DFT (r2SCAN) predicts that La2S2Te (space group No. 71) has a unit cell volume of 361.0 Å³, a number of atoms in the cell of 10 and a volume per atom of 36.10 Å³.
DFT (PBEsol) predicts that ZrMnPt (space group P4/nmm) (remark: not the ground state) has a unit cell volume (Z = 2) of 100.3 Å³.
DFT (r2SCAN) gives YMoN3 (space group P21/m) a unit cell volume (10 atoms) of 153.5 Å³ and a volume per atom of 15.35 Å³.
DFT (r2SCAN) gives Ta2CuN (space group No. 194) a unit cell volume (Z = 2) of 107.4 Å³.
PET-MAD-S 1.6 (machine-learned potential) predicts that ZrZn3 (space group No. 194) has a unit cell volume (Z = 2) of 127.5 Å³.
DFT (PBEsol) predicts that CoCuAs (space group No. 216) has a unit cell volume of 162.8 Å³ and a number of formula units Z of 4.
DFT (PBEsol) predicts that W3VMn8 (space group No. 156) has a unit cell volume of 142.3 Å³ and a number of atoms in the cell of 12.
DFT (r2SCAN) predicts that KLa2F7 (space group Cmmm) has a unit cell volume (Z = 2) of 405.5 Å³.
r2SCANh predicts that AgTeO3 (space group No. 11) has a unit cell volume (20 atoms) of 275.0 Å³ and a volume per atom of 13.75 Å³.
DFT (LDA) predicts that HgAlGaTe2Se2 (space group No. 1) has a unit cell volume (Z = 1) of 196.2 Å³.
EAM (force field) gives WMo6 (space group No. 69) a unit cell volume (28 atoms) of 439.2 Å³ and a volume per atom of 15.69 Å³.
r2SCANh gives indium gallium zinc oxide (ZnInGaO4) (space group No. 160) a unit cell volume (hexagonal axes) of 242.3 Å³ and a number of formula units Z of 3.
PET-OMAD-S+D3(BJ) (machine-learned potential) predicts that InGaTe2 (space group No. 160) has a unit cell volume (hexagonal axes) of 360.8 Å³ and a number of formula units Z of 3.
DFT (r2SCAN) predicts that Pd2Cu5Au (space group No. 139) has a unit cell volume of 211.4 Å³ and a number of atoms in the cell of 16.
PET-OMat-S (machine-learned potential) predicts that Co5Ga4Al (space group No. 123) has a unit cell volume of 119.0 Å³ and a number of formula units Z of 1.
DFT (r2SCAN) gives Cs4NaCd3F12 (space group Im-3m) a unit cell volume (Z = 2) of 713.2 Å³ and a volume per atom of 17.83 Å³.